First-principles data

Formula  Symmetry  Method  Remark  Cell volume [Å³]  Number of formula units Z  Volume per atom [Å³]
orthorhombic Au₂TeS  No. 36  HSE06 hybrid DFT  doubtful: it relaxed to a cell whose proportions differ from the given one's by over 8%  416.6  4  26.04